First-principles data

According to r²SCAN+rVV10, the (110) surface of CaSb2F8 (C2/m) (ending in F over F and Sb, from the bulk band edges) has a CBM depth below vacuum of 1.51 eV.
At the DFT-HSE06 level, the (100) facet of cubic double perovskite Sr2CrTaO6 (terminated by Sr2O2 over CrTaO4, from the bulk band edges) shows a CBM depth below vacuum of 0.47 eV.
According to DFT-r2SCAN, the (14-50) facet of CsBrF6 (R-3) (terminated by 2 F (out of CsBrF6) over CsBrF4 (out of CsBrF6) and CsBrF6, from the bulk band edges) has a CBM depth below vacuum of 3.97 eV.
According to DFT-HSE06, the (10-1) facet of ordered Mg0.75Zn0.25O (Cm) (terminated by Mg2O2 over MgZnO2, from the bulk band edges) has a CBM depth below vacuum of 2.10 eV.
At the DFT-r2SCAN level, the (001) facet of Nb2Rh2GaSb (I-42d) (terminated by 2 Rh over Nb2GaSb, from the bulk band edges) shows a CBM depth below vacuum of 3.99 eV.
According to DFT-HSE06, the (11-20) surface of La7Mo7O30 (R-3) (ending in O over O and La, from the bulk band edges) has a CBM depth below vacuum of 3.79 eV.
According to DFT-HSE06, the (010) facet of Sr2Ca3Sb4 (P2_1/c) (terminated by Sr over Ca, from the bulk band edges) has a CBM depth below vacuum of 2.35 eV.
According to DFT-HSE06, the (10-14) facet of MgCdTeSe (R3m) (terminated by Cd over Te, from the bulk band edges) has a CBM depth below vacuum of 3.44 eV.